Task: estimate the DFT (PBE) result for cubic BaTiO3 in Pm-3m.
Answer: volume of the conventional unit cell 65.32 Å³ and number of formula units Z 1